When InZn<sub>2</sub>RbCl<sub>6</sub> [C2/c] is calculated with r2SCAN+rVV10, the energy above hull is 33 meV/atom, the cohesive energy is 2.98 eV/atom and the density is 3.22 g/cm³. When ZrTiGa [P4/nmm] is calculated with DFT (r2SCAN), the wavelength (dip in reflectance) is 480 nm and the reflectance (dip in reflectance) is 46 %. When full-Heusler Co<sub>2</sub>MnAs is calculated with DFT (r2SCAN), the net moment is 1.50 μB/atom. We ran r2SCAN+rVV10 on AgSbTe [C2/m] and found that its states at the Fermi level is 0.33 per eV per atom. We ran DFT (r2SCAN) on Al<sub>3</sub>Ni<sub>2</sub>Ca [Cmcm] and found that its quadrupole coupling size (Ni) is 10.6 MHz and its highest NQR line (Ni) is 5.63 MHz. When Bi<sub>2</sub>PoTe<sub>2</sub> [P2<sub>1</sub>/m] is calculated with r2SCAN+rVV10, the bulk modulus is 31 GPa. When AlSiP<sub>3</sub> [Pnma] (temperature: 300 K) is calculated with DFT (r2SCAN), the lattice thermal conductivity is 11 W/(m K), the isotopically pure lattice thermal conductivity is 11 W/(m K), the lattice thermal conductivity in 100 nm grains is 6.6 W/(m K), the lattice thermal diffusivity is 5.9 mm²/s, the isochoric heat capacity is 1.92 MJ/(m³ K) and the heat capacity weighted anharmonic linewidth percent of frequency is 0.73. We ran PET-OMAD-S (machine-learned potential) on ordered TiSi<sub>0.75</sub>Ge<sub>0.25</sub> [P2/m] (+4.5% strain applied along the [100] axis) and found that its energy relative to the unstrained cell is 6.858 meV/atom and its uniaxial stress, positive in tension is 3.309 GPa.